When CH6Cl3PZn (P1) is calculated with r2SCAN+rVV10, the Zn 3d PDOS per atom integrated over occupied states is 10, the VBM-referenced center of mass of the occupied Zn 3d partial DOS is -5.00 eV, the C 2p PDOS per atom integrated over occupied states is 3.6, the VBM-referenced center of mass of the occupied C 2p partial DOS is -4.40 eV, the P 3p PDOS per atom integrated over occupied states is 2.9 and the H 1s PDOS per atom integrated over occupied states is 0.7.